| Formula | Space group | Method | Unit cell volume (hexagonal axes, Z = 3) [Å³] |
|---|---|---|---|
| SnBi₂P₂I₂ | R3m | LDA | 586.2 |